| Crystal | Symmetry | Method | Result |
|---|---|---|---|
| orthorhombic F1 O2 Te1 | Imm2 | DFT (r2SCAN) | volume of the conventional unit cell 239.4 Å³; number of formula units Z 4 |
| cubic Co1 Sn1 W1 | F-43m | DFT (r2SCAN) | volume of the conventional unit cell 201.5 Å³; number of atoms in the cell 12 |
| rhombohedral Sb2 Se1 Zn1 | R3m | PBEsol+D3 | volume of the conventional unit cell (hexagonal axes) 325.1 Å³; number of atoms in the cell 12; volume per atom 27.09 Å³ |
| orthorhombic Sc1 Si2 Zr1 | Amm2 | DFT (r2SCAN) | volume of the conventional unit cell 142.5 Å³; number of formula units Z 2; volume per atom 17.81 Å³ |
| orthorhombic Ag1 Al7 | Cmmm | EAM (force field) | volume of the conventional unit cell (Z = 2) 266.5 Å³ |
| monoclinic sodium antimony disulfide (NaSbS2) | C2/m | PET-OMAD-S (machine-learned potential) | volume of the conventional unit cell 361.0 Å³; number of formula units Z 4 |
| hexagonal Ga2 Hf1 | P6/mmm | DFT-PBEsol | volume of the conventional unit cell (3 atoms) 50.62 Å³ |
| Ga5AlP2As4 | R3 | SCAN+rVV10 | volume of the conventional unit cell (hexagonal axes, Z = 3) 782.3 Å³; volume per atom 21.73 Å³ |
| zinc-blende Si0.5Ge0.5 | F-43m | DFT (LDA) | volume of the conventional unit cell 164.7 Å³; number of atoms in the cell 8; volume per atom 20.59 Å³ |
| trigonal Hf2 N3 Nb1 | P-3m1 | DFT-PBEsol | volume of the conventional unit cell 66.69 Å³; number of formula units Z 1 |
| MgAg2Sb | P4/mmm | DFT (r2SCAN) | volume of the conventional unit cell 79.52 Å³; number of atoms in the cell 4 |
| cubic C1 N3 V4 | Pm-3m | DFT (r2SCAN) | volume of the conventional unit cell (Z = 1) 69.74 Å³ |
| tetragonal Nb1 O4 V1 | I41md | DFT-PBEsol | volume of the conventional unit cell 258.4 Å³; number of formula units Z 4 |
| orthorhombic ordered Sn0.1Si0.4Ge0.5 | Imm2 | SevenNet-0 (machine-learned potential) | volume of the conventional unit cell (20 atoms) 463.9 Å³ |
| tetragonal Al1 Lu1 Si1 | I41md | vdW-DF-cx | volume of the conventional unit cell (12 atoms) 228.0 Å³ |
| Ni4Zn5 | I4/mmm | DFT-PBEsol | volume of the conventional unit cell 213.0 Å³; number of formula units Z 2 |